Calculated properties

| Crystal | Symmetry | System | Functional | Remark | Result |
|---|---|---|---|---|---|
| Ba2MgAu3Zn4 | P-4m2 | - | r2SCAN | - | unscreened plasma energy of free electrons 4.62 eV; least unscreened plasma energy over polarisations 3.36 eV; lowest plasmon 7.43 eV; plasmonic quality −ε1/ε2 at 633 nm 0.89; sunlight absorbed by an opaque piece 31 %; daylight through a 10 nm film 35 % |
| Mg$_{3}$Pd$_{2}$Au$_{2}$ | C2/m, monoclinic | - | r2SCAN | - | states at the Fermi level per eV per atom of its element (Pd 4d) 0.20; states at the Fermi level per eV per atom of its element (Au 5d) 0.053 |
| SnGe$_{5}$SbTe$_{3}$ glass | - | - | r2SCAN+rVV10 | a learned potential made the glass | density 5.68 g/cm³ |
| barium tetragermanate-type BaSi$_{4}$O$_{9}$ | P321, trigonal | T = 600 K | r2SCAN | - | lattice thermal conductivity (a) 2.3 W/(m K); lattice thermal conductivity (b) 2.3 W/(m K); lattice thermal conductivity (c) 6.4 W/(m K) |